trigonal ScAgTe$_{2}$ [P3m1, No. 156] (temperature: 300) was studied in Boltzmann equation in r2SCAN, where its average phonon broadening relative to mode frequency at 300 K from the BTE with the r2SCAN functional equals 12.82 %. Within Boltzmann equation in r2SCAN, pyrochlore yttrium hafnate is found to have an average phonon broadening relative to mode frequency at 300 K from the BTE with the r2SCAN functional of 15.43 %.